DFT results

Formula	Symmetry	Functional	Result
Ba2Ca5	I4/mmm, no. 139	r²SCAN	volume of the conventional unit cell (Z = 2) 695.2 Å³
O6TaUYb2	C2/m, no. 12	r²SCAN+U	volume of the conventional unit cell 276.0 Å³; number of formula units Z 2
Cd2SeTe	Cm, no. 8	Stillinger-Weber (force field)	volume of the conventional unit cell 245.8 Å³; number of atoms in the cell 8
B2NP	R3m	GGA-PBE	volume of the conventional unit cell (hexagonal axes) 106.4 Å³; number of formula units Z 3
Cu3Ga2InO6	C2/m, no. 12	WC	volume of the conventional unit cell (24 atoms) 286.1 Å³
Au6Cu2TiZr3	I4mm, no. 107	GGA-PBEsol	volume of the conventional unit cell 409.5 Å³; number of formula units Z 2
F6K2Re	P4_2/mnm, no. 136	r²SCAN	volume of the conventional unit cell (Z = 2) 338.6 Å³
BrCl4NaPa	C2/m, no. 12	r²SCAN+rVV10	volume of the conventional unit cell (28 atoms) 930.4 Å³
AgCl6GeTl	P312, no. 149	r²SCAN+SOC	volume of the conventional unit cell (Z = 1) 260.2 Å³
A15 Nb3Sn	-	PET-MAD-S 1.6 (machine-learned potential)	volume of the conventional unit cell (8 atoms) 150.2 Å³; volume per atom 18.78 Å³
AgS3SrY	C2/m, no. 12	r²SCAN	volume of the conventional unit cell (Z = 4) 559.2 Å³
PdSi2	Pnnm, no. 58	GGA-PBEsol	volume of the conventional unit cell (6 atoms) 93.26 Å³; volume per atom 15.54 Å³
BaO3V	Pm-3m, no. 221	LDA+U	volume of the conventional unit cell 59.28 Å³; number of atoms in the cell 5
Ca2SSb2Sr2	I4/mmm, no. 139	r²SCAN-L	volume of the conventional unit cell 456.2 Å³; number of formula units Z 2
Ga3Ge4Pt4Ti	P-43m, no. 215	MACE-MPA-0 (machine-learned potential)	volume of the conventional unit cell 217.9 Å³; number of atoms in the cell 12
CdSeTe5Zn5	P3m1, no. 156	Stillinger-Weber (force field)	volume of the conventional unit cell (Z = 1) 338.6 Å³
Se4TeZn5	R3m, no. 160	Stillinger-Weber (force field)	volume of the conventional unit cell (hexagonal axes) 720.7 Å³; number of atoms in the cell 30
BIr	I4_1md, no. 109	PET-OMAD-S (machine-learned potential)	volume of the conventional unit cell 83.76 Å³; number of atoms in the cell 8
AlFe2GaRh2Ti2	P-4m2, no. 115	HISS	volume of the conventional unit cell (8 atoms) 102.6 Å³
Mn2(SO4)(OH)2	C2/c	r²SCAN+U	volume of the conventional unit cell (44 atoms) 468.6 Å³
Al2SSn	I-42d, no. 122	r²SCAN	volume of the conventional unit cell (Z = 4) 396.7 Å³
Mo2NbTi	Imm2, no. 44	DFT-LDA	volume of the conventional unit cell 125.2 Å³; number of atoms in the cell 8
Cu2GaP4Sn	I-4, no. 82	r²SCAN	volume of the conventional unit cell 316.9 Å³; number of atoms in the cell 16
Li2MnSiO4(CO3)	P21/m	r²SCAN+U	volume of the conventional unit cell (Z = 2) 254.6 Å³
O7SrTi3	Cm, no. 8	r²SCAN	volume of the conventional unit cell (44 atoms) 534.6 Å³
C3CrNbVW	Pm, no. 6	r²SCAN	volume of the conventional unit cell 147.8 Å³; number of atoms in the cell 14
Ta4WMo	P4/mmm	GGA-PBEsol	volume of the conventional unit cell 101.0 Å³; number of atoms in the cell 6
MgO2Zn	Cm, no. 8	r²SCAN	volume of the conventional unit cell 378.4 Å³; number of formula units Z 8
TcIr4	I4/m	revTPSS	volume of the conventional unit cell 139.7 Å³; number of formula units Z 2; volume per atom 13.97 Å³
C5Si4Sn	I-4, no. 82	r²SCAN	volume of the conventional unit cell (20 atoms) 225.5 Å³
AgCNO	P2_1/m, no. 11	HSE06+D3(BJ)	volume of the conventional unit cell (Z = 2) 119.8 Å³
AgCu2Sn	F-43m	PET-OMat-S (machine-learned potential)	volume of the conventional unit cell 262.0 Å³; number of formula units Z 4